Computed values

wurtzite CdTe (space group P63mc), Li on Cd's site, in the growth that favours it most; r²SCAN+rVV10 with HSE06 band edges; formation energy with Fermi level at valence band top (charge +1): 1.25 eV; formation energy with Fermi level at valence band top (charge 0): 0.90 eV; formation energy with Fermi level at valence band top (charge -1): 0.97 eV
Bi5O7(NO3) (space group P2_1/c), Zr_Bi defect, 4e site (0.35, 0.69, 0.91), in equilibrium with the decomposition products of the host; r²SCAN with HSE06 band edges (remark: further charges may be stable); formation energy with Fermi level at valence band top (charge +1): -0.33 eV
BiB2O4F (space group P32), S on F's site, in the growth that favours it most; r²SCAN with HSE06 band edges; formation energy with Fermi level at valence band top (charge +3): -1.38 eV; formation energy with Fermi level at valence band top (charge +1): 1.00 eV; formation energy with Fermi level at valence band top (charge 0): 2.67 eV; formation energy with Fermi level at valence band top (charge -1): 5.04 eV
ZnBeGe2N4 (space group I-4), Va_N defect, host decomposition products as atomic reservoirs; r²SCAN with HSE06 band edges; formation energy with Fermi level at valence band top (charge +1): -0.28 eV; formation energy with Fermi level at valence band top (charge 0): 2.27 eV; formation energy with Fermi level at valence band top (charge -1): 5.48 eV
Li4TaNb3O12 (space group R3), F_O defect, 9b position, fractional coordinates 0.01, 0.38, 0.47, optimal growth conditions for forming the defect; r²SCAN with HSE06 band edges (remark: further charges may be stable); formation energy with Fermi level at valence band top (charge +1): -3.41 eV; formation energy with Fermi level at valence band top (charge 0): 0.86 eV
olivine-type Mg2GeSe4, Sb_Ge defect, in the growth limit that most favours this defect; r²SCAN with HSE06 band edges; formation energy with Fermi level at valence band top (charge +1): -0.36 eV; formation energy with Fermi level at valence band top (charge 0): 1.10 eV; formation energy with Fermi level at valence band top (charge -1): 2.88 eV
Sc2CF2 (space group P-3m1), F_C defect, in the growth limit that most favours this defect; r²SCAN+rVV10 with HSE06 band edges (remark: further charges may be stable); formation energy with Fermi level at valence band top (charge +3): -3.55 eV; formation energy with Fermi level at valence band top (charge +2): -2.08 eV; formation energy with Fermi level at valence band top (charge +1): -0.38 eV
CdIn4As4S (space group R3m), N_S defect, in the growth limit that most favours this defect; r²SCAN+rVV10 with HSE06 band edges; formation energy with Fermi level at valence band top (charge 0): 2.47 eV; formation energy with Fermi level at valence band top (charge -1): 2.51 eV